Computed values

Compound	Symmetry	Method	Result
hexagonal RuScSi	-	r2SCAN	rms displacement along one axis at 298 K (Sc) 0.067 Å; rms displacement along one axis at 298 K (Ru) 0.056 Å; rms displacement along one axis at 298 K (Si) 0.069 Å
HfGd2O5	C2/c, #15	r2SCAN	rms displacement along one axis at 298 K (Gd) 0.077 Å; rms displacement along one axis at 298 K (Hf) 0.067 Å; rms displacement along one axis at 298 K (O) 0.097 Å
Bi2Hg	P-3m1, #164	r2SCAN+rVV10	rms displacement along one axis at 298 K (Hg) 0.158 Å; rms displacement along one axis at 298 K (Bi) 0.138 Å
Y3O2F5	Pnma, #62	r2SCAN	rms displacement along one axis at 298 K (Y) 0.067 Å; rms displacement along one axis at 298 K (O) 0.074 Å; rms displacement along one axis at 298 K (F) 0.106 Å
GaPt2Zr2Sb	I-42d, #122	r2SCAN	rms displacement along one axis at 298 K (Zr) 0.063 Å; rms displacement along one axis at 298 K (Pt) 0.066 Å; rms displacement along one axis at 298 K (Ga) 0.076 Å; rms displacement along one axis at 298 K (Sb) 0.065 Å
BiBa4AsO	I4mm, #107	r2SCAN+rVV10	rms displacement along one axis at 298 K (Ba) 0.136 Å; rms displacement along one axis at 298 K (Bi) 0.113 Å; rms displacement along one axis at 298 K (As) 0.118 Å; rms displacement along one axis at 298 K (O) 0.112 Å
Ti5Si3 (pentatitanium trisilicide)	P6_3/mcm, #193	r2SCAN	rms displacement along one axis at 298 K (Ti) 0.064 Å; rms displacement along one axis at 298 K (Si) 0.069 Å
ScMgCu3Se4	P-43m, #215	r2SCAN	rms displacement along one axis at 298 K (Cu) 0.140 Å; rms displacement along one axis at 298 K (Mg) 0.110 Å; rms displacement along one axis at 298 K (Sc) 0.089 Å; rms displacement along one axis at 298 K (Se) 0.107 Å
Na5Tm4Si4O16F	I-4	r2SCAN	rms displacement along one axis at 298 K (Na) 0.121 Å; rms displacement along one axis at 298 K (Tm) 0.065 Å; rms displacement along one axis at 298 K (Si) 0.063 Å; rms displacement along one axis at 298 K (O) 0.086 Å; rms displacement along one axis at 298 K (F) 0.097 Å
InZnAsTe	R3m, #160	r2SCAN+rVV10	rms displacement along one axis at 298 K (Zn) 0.124 Å; rms displacement along one axis at 298 K (In) 0.114 Å; rms displacement along one axis at 298 K (As) 0.106 Å; rms displacement along one axis at 298 K (Te) 0.106 Å
Li(O2)4	R-3m	r2SCAN+rVV10	rms displacement along one axis at 298 K (Li) 0.156 Å; rms displacement along one axis at 298 K (O) 0.165 Å
Am2Ge2O7	Fd-3m, #227	r2SCAN	rms displacement along one axis at 298 K (Am) 0.064 Å; rms displacement along one axis at 298 K (Ge) 0.054 Å; rms displacement along one axis at 298 K (O) 0.069 Å
Lu2GeO5	P21/c	r2SCAN	rms displacement along one axis at 298 K (Lu) 0.066 Å; rms displacement along one axis at 298 K (Ge) 0.062 Å; rms displacement along one axis at 298 K (O) 0.083 Å
TaTiCrO6	P4_2nm, #102	r2SCAN+U	rms displacement along one axis at 298 K (Cr) 0.054 Å; rms displacement along one axis at 298 K (Ti) 0.077 Å; rms displacement along one axis at 298 K (Ta) 0.068 Å; rms displacement along one axis at 298 K (O) 0.069 Å
KSb4F13	I-4, #82	r2SCAN	rms displacement along one axis at 298 K (K) 0.188 Å; rms displacement along one axis at 298 K (Sb) 0.136 Å; rms displacement along one axis at 298 K (F) 0.165 Å
CdCa2P2	Cmc2_1, #36	r2SCAN	rms displacement along one axis at 298 K (Ca) 0.106 Å; rms displacement along one axis at 298 K (Cd) 0.099 Å; rms displacement along one axis at 298 K (P) 0.095 Å
Y2TeO6	P2_1/c, #14	r2SCAN	rms displacement along one axis at 298 K (Y) 0.072 Å; rms displacement along one axis at 298 K (Te) 0.062 Å; rms displacement along one axis at 298 K (O) 0.086 Å
Ni (nickel)	-	r2SCAN	rms displacement along one axis at 298 K (Ni) 0.063 Å
K3BP2	C2/c, #15	r2SCAN+rVV10	rms displacement along one axis at 298 K (K) 0.169 Å; rms displacement along one axis at 298 K (B) 0.131 Å; rms displacement along one axis at 298 K (P) 0.155 Å
Sn2Zr	Fddd, #70	r2SCAN	rms displacement along one axis at 298 K (Zr) 0.072 Å; rms displacement along one axis at 298 K (Sn) 0.081 Å
Rh3La	R-3m, #166	r2SCAN	rms displacement along one axis at 298 K (La) 0.097 Å; rms displacement along one axis at 298 K (Rh) 0.097 Å
TaTi3N4	Pm-3m, #221	r2SCAN	rms displacement along one axis at 298 K (Ti) 0.064 Å; rms displacement along one axis at 298 K (Ta) 0.055 Å; rms displacement along one axis at 298 K (N) 0.059 Å
quadruple perovskite Fe4Cu3NdO12	-	r2SCAN+U	rms displacement along one axis at 298 K (Nd) 0.065 Å; rms displacement along one axis at 298 K (Cu) 0.059 Å; rms displacement along one axis at 298 K (Fe) 0.061 Å; rms displacement along one axis at 298 K (O) 0.071 Å
FeWSi	F-43m, #216	r2SCAN	rms displacement along one axis at 298 K (W) 0.047 Å; rms displacement along one axis at 298 K (Fe) 0.048 Å; rms displacement along one axis at 298 K (Si) 0.058 Å